{"formula": "KLi4Ag3Cl12", "sg": "Im-3", "xc": "r2SCAN", "E above hull [meV atom⁻¹]": 20, "atomisation energy per atom [eV/atom]": 2.86, "D(EF) [per eV per atom]": 0.74, "bare linear specific-heat coefficient γb [mJ/(mol K²)]": 35.0, "mass density [g/cm^3]": 3.17}
{"formula": "Au1 Cr4 Ga1 S8", "sg": "F-43m, #216", "xc": "r2SCAN", "molar heat capacity at constant volume at 50 K [J/(mol K)]": 56, "molar heat capacity at constant volume at 100 K [J/(mol K)]": 151, "molar heat capacity at constant volume at 200 K [J/(mol K)]": 266, "molar heat capacity at constant volume at 298 K [J/(mol K)]": 307, "molar heat capacity at constant volume at 600 K [J/(mol K)]": 337, "molar heat capacity at constant volume at 1000 K [J/(mol K)]": 344}
{"formula": "F3 Zn1", "sg": "Pm-3m, #221", "xc": "r2SCAN", "E above hull [meV atom⁻¹]": 117, "atomisation energy per atom [eV/atom]": 2.87, "D(EF) [per eV per atom]": 0.37, "bare linear specific-heat coefficient γb [mJ/(mol K²)]": 3.52, "mass density [g/cm^3]": 3.72}
{"formula": "As2 Cu1 Ga3 Se2", "sg": "P-4m2, #115", "xc": "r2SCAN", "molar heat capacity at constant volume at 50 K [J/(mol K)]": 60.0, "molar heat capacity at constant volume at 100 K [J/(mol K)]": 124.8, "molar heat capacity at constant volume at 200 K [J/(mol K)]": 173.6, "molar heat capacity at constant volume at 298 K [J/(mol K)]": 187.2, "molar heat capacity at constant volume at 600 K [J/(mol K)]": 196.0, "molar heat capacity at constant volume at 1000 K [J/(mol K)]": 198.4}